First-principles data

| compound | symmetry | case | functional | remark | result |
|---|---|---|---|---|---|
| In2O3 | Pbcn | interstitial H, in the growth that favours it most | r2SCAN with HSE06 band edges | - | defect formation energy of the +1 charge state for E_F at the valence band edge -1.71 eV; defect formation energy of the 0 charge state for E_F at the valence band edge 0.76 eV |
| BaCu6Ge2S8 | Pbcm | Cu on Ge's site, site 4c at 0.01 0.25 0, in the growth that favours it most | r2SCAN with HSE06 band edges | - | defect formation energy of the -3 charge state for E_F at the valence band edge 4.83 eV |
| Ti₃GeO₈ | C222, #21 | N dopant on an O site, Wyckoff position 4g (0, 0.2, 0), chemical potential limit giving the lowest defect formation energy | r2SCAN with HSE06 band edges | further charges may be stable | defect formation energy of the +1 charge state for E_F at the valence band edge 2.15 eV; defect formation energy of the 0 charge state for E_F at the valence band edge 3.38 eV; defect formation energy of the -1 charge state for E_F at the valence band edge 4.99 eV |
| Ca3VN3 | Cmcm | P on N's site, site 8g at 0.19 0.62 0.25, in the growth that favours it most | r2SCAN with HSE06 band edges | - | defect formation energy of the +1 charge state for E_F at the valence band edge 1.63 eV; defect formation energy of the 0 charge state for E_F at the valence band edge 1.85 eV; defect formation energy of the -1 charge state for E_F at the valence band edge 3.56 eV; defect formation energy of the -2 charge state for E_F at the valence band edge 6.29 eV |
| FeSi-type RuSi | P213 | Ru vacancy, in the growth that favours it most | r2SCAN with HSE06 band edges | - | defect formation energy of the 0 charge state for E_F at the valence band edge 1.40 eV; defect formation energy of the -1 charge state for E_F at the valence band edge 1.41 eV; defect formation energy of the -2 charge state for E_F at the valence band edge 1.45 eV |
| Y₆SeO₁₂ | R3̄, #148 | S dopant on an O site, Wyckoff position 18f (0.04, 0.18, 0.89), chemical potentials set by the host's decomposition products | r2SCAN with HSE06 band edges | further charges may be stable | defect formation energy of the +3 charge state for E_F at the valence band edge 4.46 eV; defect formation energy of the +2 charge state for E_F at the valence band edge 4.94 eV; defect formation energy of the +1 charge state for E_F at the valence band edge 7.04 eV; defect formation energy of the 0 charge state for E_F at the valence band edge 7.97 eV |
| Cd₃ZnTe₄ | P4̄3m, #215 | Li dopant on a Zn site, in the growth environment that most promotes this defect | r2SCAN+rVV10 with HSE06 band edges | - | defect formation energy of the +1 charge state for E_F at the valence band edge 1.45 eV; defect formation energy of the 0 charge state for E_F at the valence band edge 0.85 eV; defect formation energy of the -1 charge state for E_F at the valence band edge 0.93 eV |
| Sb₄(P₂Se₆)₃ | P2₁/c, #14 | N dopant on a Se site, Wyckoff 4e, fractional coordinates (0.13, 0.15, 0.06), defect formation energy minimized over allowed chemical potentials | r2SCAN+rVV10 with HSE06 band edges | further charges may be stable | defect formation energy of the 0 charge state for E_F at the valence band edge 2.60 eV; defect formation energy of the -1 charge state for E_F at the valence band edge 2.84 eV |
| rock-salt strontium selenide | - | Br dopant on a Se site, in the growth environment that most promotes this defect | r2SCAN+rVV10 with HSE06 band edges | further charges may be stable | defect formation energy of the +1 charge state for E_F at the valence band edge -2.88 eV; defect formation energy of the 0 charge state for E_F at the valence band edge 0.14 eV |
| Hg₃Se₂Cl₂ | I2₁3, #199 | Cr dopant on a Hg site, in the growth environment that most promotes this defect | r2SCAN+rVV10 with HSE06 band edges | further charges may be stable | defect formation energy of the +2 charge state for E_F at the valence band edge -1.25 eV; defect formation energy of the +1 charge state for E_F at the valence band edge -1.44 eV |
| CdZnGe₂P₄ | I4̄, #82 | Li dopant on a Cd site, in the growth environment that most promotes this defect | r2SCAN with HSE06 band edges | - | defect formation energy of the +1 charge state for E_F at the valence band edge 1.70 eV; defect formation energy of the 0 charge state for E_F at the valence band edge 1.17 eV; defect formation energy of the -1 charge state for E_F at the valence band edge 1.20 eV |
| ZnGa₂SiAs₄ | I4̄2m, #121 | Zn monovacancy, in the growth environment that most promotes this defect | r2SCAN with HSE06 band edges | further charges may be stable | defect formation energy of the +2 charge state for E_F at the valence band edge 2.64 eV; defect formation energy of the 0 charge state for E_F at the valence band edge 2.59 eV; defect formation energy of the -1 charge state for E_F at the valence band edge 2.61 eV; defect formation energy of the -2 charge state for E_F at the valence band edge 2.70 eV |
| MgCuP | Pnma, #62 | S dopant on a P site, in the growth environment that most promotes this defect | r2SCAN with HSE06 band edges | further charges may be stable | defect formation energy of the +1 charge state for E_F at the valence band edge 1.23 eV; defect formation energy of the 0 charge state for E_F at the valence band edge 1.72 eV |
| CuZnGaSe₃ | Cm, #8 | Ga monovacancy, in the growth environment that most promotes this defect | r2SCAN with HSE06 band edges | further charges may be stable | defect formation energy of the -2 charge state for E_F at the valence band edge 2.29 eV; defect formation energy of the -3 charge state for E_F at the valence band edge 3.46 eV |
| ZnBeSi₂N₄ | I4̄, #82 | Li dopant on a Zn site, in the growth environment that most promotes this defect | r2SCAN with HSE06 band edges | further charges may be stable | defect formation energy of the 0 charge state for E_F at the valence band edge 2.38 eV; defect formation energy of the -1 charge state for E_F at the valence band edge 3.41 eV |
| kermesite (Sb2OS2) | P-1 | V on Sb's site, site 2i at 0.04 0.67 0.13, in the growth that favours it most | r2SCAN+rVV10 with HSE06 band edges | further charges may be stable | defect formation energy of the 0 charge state for E_F at the valence band edge 2.13 eV |
| Ag₂MgGeS₄ | I4̄, #82 | Mg-on-Ag antisite, lattice site 2a (0 0 0), growth environment most favourable for its incorporation | r2SCAN with HSE06 band edges | further charges may be stable | defect formation energy of the +1 charge state for E_F at the valence band edge -0.75 eV; defect formation energy of the -1 charge state for E_F at the valence band edge 3.93 eV; defect formation energy of the -2 charge state for E_F at the valence band edge 6.80 eV; defect formation energy of the -3 charge state for E_F at the valence band edge 9.64 eV |
| strontium selenite (SrSeO₃) | P2₁/c, #14 | Li in an interstitial position, in the growth environment that most promotes this defect | r2SCAN+rVV10 with HSE06 band edges | further charges may be stable | defect formation energy of the +1 charge state for E_F at the valence band edge -1.25 eV |
| lithium triniobate (LiNb₃O₈) | Cmcm, #63 | H in an interstitial position, in the growth environment that most promotes this defect | r2SCAN with HSE06 band edges | further charges may be stable | defect formation energy of the +1 charge state for E_F at the valence band edge -2.75 eV; defect formation energy of the -1 charge state for E_F at the valence band edge 5.84 eV |
| Ga5P3Se3 | Pmm2 | O on P's site, site 1c at 0.5 0 0.75, in the growth that favours it most | r2SCAN with HSE06 band edges | - | defect formation energy of the -1 charge state for E_F at the valence band edge 3.52 eV |
| Ge₂TeSe | Pm, #6 | Te monovacancy, in the growth environment that most promotes this defect | r2SCAN+rVV10 with HSE06 band edges | further charges may be stable | defect formation energy of the +2 charge state for E_F at the valence band edge 1.68 eV; defect formation energy of the 0 charge state for E_F at the valence band edge 1.87 eV |
| Cu2GeS3 | Imm2 | interstitial Ge, in the growth that favours it most | r2SCAN with HSE06 band edges | further charges may be stable | defect formation energy of the +2 charge state for E_F at the valence band edge 2.26 eV; defect formation energy of the +1 charge state for E_F at the valence band edge 2.51 eV; defect formation energy of the 0 charge state for E_F at the valence band edge 2.67 eV |
| Ag2ZnSnS4 | I-42m | N on S's site, in the growth that favours it most | r2SCAN with HSE06 band edges | - | defect formation energy of the +1 charge state for E_F at the valence band edge 4.21 eV; defect formation energy of the 0 charge state for E_F at the valence band edge 3.34 eV; defect formation energy of the -1 charge state for E_F at the valence band edge 4.18 eV |
| orthorhombic tin monosulfide | Pnma, #62 | In dopant on a Sn site, in the growth environment that most promotes this defect | r2SCAN+rVV10 with HSE06 band edges | - | defect formation energy of the +1 charge state for E_F at the valence band edge 0.66 eV; defect formation energy of the 0 charge state for E_F at the valence band edge 0.80 eV; defect formation energy of the -1 charge state for E_F at the valence band edge 1.12 eV |